Simulation summary

Q: What does DFT-PBEsol give for the neutral Al vacancy in ordered Ga0.5Al0.5N [Pmc2_1, orthorhombic] (32-atom supercell)?
A: The net magnetic moment of the simulation cell (spin only) is 3 Bohr magnetons and the largest on-site spin moment is 0.445 Bohr magnetons.

Task: estimate the rVV10 result for a neutral Ge vacancy (site 2 of 3) in Ge3Si3N8 [Pm] (28-atom cell).
Answer: net magnetic moment of the simulation cell (spin only) 3.997 Bohr magnetons and largest on-site spin moment 0.639 Bohr magnetons

Task: estimate the DFT (LDA) result for Si incorporated on the Ga sublattice (site 1 of 4) in delta-GaSe [P6_3mc, hexagonal] (4.17% Si substitution) (remark: doubtful).
Answer: net magnetic moment of the simulation cell (spin only) 0.001 Bohr magnetons and largest on-site spin moment 0.000 Bohr magnetons

Task: estimate the DFT (LDA) result for the neutral Te vacancy (site 2 of 4) in ordered W0.25Mo0.75Te2 [P-6m2, hexagonal] (36-atom supercell) (remark: doubtful: the moment doesn't fit the electron count, so bands are partly filled on this k-mesh).
Answer: net magnetic moment of the simulation cell (spin only) 1.068 Bohr magnetons and largest on-site spin moment 0.320 Bohr magnetons

Q: What does SCAN give for the neutral N vacancy in ordered Al0.75In0.25N [P-43m, cubic] (32-atom supercell)?
A: The net magnetic moment of the simulation cell (spin only) is 0.967 Bohr magnetons and the largest on-site spin moment is 0.059 Bohr magnetons.

Q: What does DFT-PBE give for the neutral C vacancy in antiperovskite MgCNi3 (35-atom supercell) (remark: doubtful)?
A: The net magnetic moment of the simulation cell (spin only) is 2.486 Bohr magnetons.

Task: estimate the DFT-PBE result for Li incorporated on the Ni sublattice (site 3 of 3) in Ni3TeO6 [R3, rhombohedral] (1 out of 12).
Answer: net magnetic moment of the simulation cell (spin only) 7 Bohr magnetons and largest on-site spin moment 1.523 Bohr magnetons

Q: What does RPBE give for N at a substitutional site in a sheet of C (1 out of 32) (remark: doubtful)?
A: The net magnetic moment of the simulation cell (spin only) is 0.500 Bohr magnetons and the largest on-site spin moment is 0.045 Bohr magnetons.

Q: What does DFT-PBEsol give for N incorporated on the O sublattice (site 1 of 4) in TaScO4 [Pc, monoclinic] (6.25% N substitution)?
A: The net magnetic moment of the simulation cell (spin only) is 0.998 Bohr magnetons and the largest on-site spin moment is 0.456 Bohr magnetons.

Task: estimate the LDA+U result for a neutral Cu interstitial in scheelite-type WBaO4 (24-atom supercell) (remark: doubtful).
Answer: net magnetic moment of the simulation cell (spin only) 0.482 Bohr magnetons and largest on-site spin moment 0.126 Bohr magnetons

Q: What does hybrid DFT (HSE06) give for a neutral Ga-on-As antisite defect (next to 1 Ga and 3 In) in Ga3In4As7 [P1, triclinic] (28-atom supercell)?
A: The net magnetic moment of the simulation cell (spin only) is 0.000 Bohr magnetons and the largest on-site spin moment is 0.000 Bohr magnetons.

Task: estimate the DFT-PBEsol result for the neutral Sc vacancy in AlInScN3 [P3m1, trigonal] (24-atom supercell) (remark: doubtful).
Answer: net magnetic moment of the simulation cell (spin only) 0.366 Bohr magnetons and largest on-site spin moment 0.022 Bohr magnetons